Computed values

Within r2SCAN+rVV10, CsAgNpS$_{3}$ in No. 63 is found to have a volumetric mass density of 5.88 g/cm^3, an energy above the convex hull of competing phases of -104 meV/atom and a cohesive energy of 4.48 eV/atom.
InI in Cmcm was studied in r2SCAN+rVV10, where its electron effective mass for density of states calculations equals 0.43 m0, its effective density of states in the conduction band at 300 K equals 7e+18 per cm³, its E$_{CB2}$ − E$_{CB1}$ equals 0.87 eV, its hole effective mass m$_{h}$* equals 0.25 m0, its m$_{h}$* (DOS) equals 0.49 m0 and its effective density of states in the valence band at 300 K equals 8.6e+18 per cm³.
Al$_{2}$Si$_{2}$B$_{2}$O$_{5}$N$_{2}$(PO$_{4}$)(OH) in No. 1 (gap: HSE06, wavelength: 589, thickness: 500) was studied in r²SCAN, where its calculated Kane energy at the minimum direct band gap equals 0.00 eV.
Ba$_{2}$Co$_{2}$Ge$_{2}$C in No. 2 was studied in r²SCAN, where its EFG tensor eigenvalue V$_{zz}$ for C equals -3.72 ×10²¹ V/m² and its EFG asymmetry parameter η at the C site equals 0.15.
Within r2SCAN+rVV10, amorphous Ge50S27Te23 (remark: a learned potential made the glass) is found to have a specific mass of 4.61 g/cm^3.
NaW$_{2}$O$_{5}$(AsO$_{4}$) in No. 19 was studied in r²SCAN, where its hole effective mass along a equals 1.9 m0, its m*$_{h}$,∥c equals 16 m0 and its hole eff. mass (b direction) equals 47 m0.
Ga on Ag's site in AgGaGeS4 in I-4 (in the growth that favours it most) was studied in r2SCAN with HSE06 band edges (remark: further charges may be stable), where its defect formation energy at the valence band maximum (q = +2) equals -1.45 eV, its defect formation energy at the valence band maximum (q = +1) equals 0.25 eV and its defect formation energy at the valence band maximum (q = 0) equals 2.05 eV.
Within r²SCAN, ordered Sr$_{0.25}$Ca$_{0.75}$Si in No. 25 is found to have an unscreened intraband plasma energy of 2.47 eV, a smallest principal value of unscreened ħω_p of 1.61 eV, an energy of the lowest plasmon mode of 12.72 eV, a fraction of incident sunlight absorbed by an opaque specimen of 63 %, a visible light transmittance of a 10 nm film of 33 % and a bandwidth of hyperbolic dispersion of 0.00 eV.
Within r2SCAN+rVV10, amorphous Si49C40H11 at 2.428 g/cm³ (remark: a learned potential made the glass) is found to have a cell pressure of -7.4 GPa.
C$_{8}$H$_{5}$N$_{4}$NaO$_{4}$ in No. 2 was studied in r2SCAN with spin–orbit coupling (remark: The holes are so heavy that they may hop rather than move in bands, which the calculation assumes), where its undoped thermopower at 900 K with ∇T along the direction of best electrical conduction equals -414 μV/K.
Hg$_{2}$CrPaO$_{6}$ in No. 148 was studied in r2SCAN+U, where its Cr spin moment magnitude (with SOC) equals 2.44 μ_B.
the interface of KNbO$_{3}$ with LaScO$_{3}$ on LaScO$_{3}$(001) was studied in a dielectric-dependent hybrid with spin–orbit coupling, where its ΔE$_{v}$ (first layer relative to the second layer) equals 0.278 eV, its calculated energy gap of the first layer equals 2.785 eV and its calculated energy gap of the second layer equals 6.168 eV.